Calculated properties

According to r2SCAN with HSE06 band edges, the phosphorus self-interstitial in ordered GaSb0.5P0.5 [I-42d, no. 122] (at the chemical potential limit most favorable to the defect) has a formation energy with Fermi level at valence band top (charge +1) of 2.69 eV, a formation energy with Fermi level at valence band top (charge 0) of 3.19 eV and a formation energy with Fermi level at valence band top (charge -1) of 3.85 eV.

According to r2SCAN with HSE06 band edges, Zr on Tm's site in Tm4O4(BO3)Cl [P21/c] (site 4e at 0.07 0.62 0.41, in the growth that favours it most) has a formation energy with Fermi level at valence band top (charge +1) of -3.56 eV, a formation energy with Fermi level at valence band top (charge 0) of 1.68 eV, a formation energy with Fermi level at valence band top (charge -1) of 7.37 eV, a formation energy with Fermi level at valence band top (charge -2) of 13.38 eV and a formation energy with Fermi level at valence band top (charge -3) of 19.57 eV.